Computed values

Task: estimate the rev-vdW-DF2 result for metallic silver (Ag) (R-3m).
Answer: conventional cell volume (hexagonal axes, 9 atoms) 157.6 Å³ and volume per atom 17.51 Å³